DFT results

r2SCAN+U predicts that the francium neptunium oxide Fr<sub>2</sub>NpO<sub>3</sub> in Cmc2<sub>1</sub>, orthorhombic has an E_above_hull of 0.0 meV per atom and a crystal density of 8.04 g/cm^3.